Crystal; Symmetry; Method; Result
ZrTiAs; I4/mmm; HSE06; unit cell volume (12 atoms) 209.7 Å³
Sc5Ga3; P63/mcm, no. 193; HSEsol; unit cell volume (Z = 2) 329.3 Å³
CaLaInSn; Amm2; PET-MAD-S 1.6 (machine-learned potential); unit cell volume (8 atoms) 249.5 Å³
LaPdZn2; R3m, no. 160; optB88-vdW; unit cell volume (hexagonal axes, Z = 3) 255.9 Å³
Pb3Sn2SeTe4; I4mm, no. 107; HSE06; "unit cell volume 656.8 Å³; number of formula units Z 2"
K3SbTe4; I-43m, no. 217; r2SCAN+rVV10; unit cell volume (16 atoms) 600.5 Å³
Ge7C; Amm2, no. 38; GFN1-xTB (tight binding); unit cell volume (Z = 2) 343.4 Å³
TiWCN; R3m; LDA; unit cell volume (hexagonal axes, Z = 3) 116.8 Å³
RbLiO; I41/acd, no. 142; HSE06; unit cell volume (48 atoms) 797.8 Å³
ZrZn2Ga; P4/mmm; PET-OMAD-S (machine-learned potential); unit cell volume (4 atoms) 64.33 Å³
Tm2YbMg; Fm-3m; PBE; unit cell volume (Z = 4) 456.6 Å³
YInH6O6; P-6; SevenNet-l3i5+D3(BJ) (machine-learned potential); "unit cell volume 120.8 Å³; number of atoms in the cell 14"
Na2LiCuSe2; Ibam, no. 72; PBE; "unit cell volume 472.8 Å³; number of formula units Z 4"
rhombohedral CsGeI3; -; r2SCAN+rVV10; "unit cell volume (hexagonal axes) 630.3 Å³; number of atoms in the cell 15"
MgAg2GeSe4; Fmm2; r2SCAN; unit cell volume (Z = 4) 826.8 Å³
NbBO4; I41/a, no. 88; PBE; "unit cell volume 200.4 Å³; number of formula units Z 4"
HfSnGe2O8; Cmm2, no. 35; PBEsol; unit cell volume (24 atoms) 260.2 Å³
Sc5HfSe8; Immm, no. 71; r2SCAN; unit cell volume (28 atoms) 633.6 Å³
AlIr2O6; P21/c; r2SCAN; "unit cell volume 180.7 Å³; number of formula units Z 2"
α-Ge; -; MACE-MPA-0 (machine-learned potential); "unit cell volume 187.1 Å³; number of atoms in the cell 8"
W2Mo4Co3Ru; Amm2, no. 38; r2SCAN; "unit cell volume 282.9 Å³; number of atoms in the cell 20"
Hg2GeSe4; I-4, no. 82; LDA; unit cell volume (Z = 2) 351.1 Å³
MgPt3In2; P-3m1, no. 164; r2SCAN; "unit cell volume (Z = 1) 102.3 Å³; volume per atom 17.06 Å³"
HfFeH8; I-4m2, no. 119; PBE; unit cell volume (Z = 2) 127.4 Å³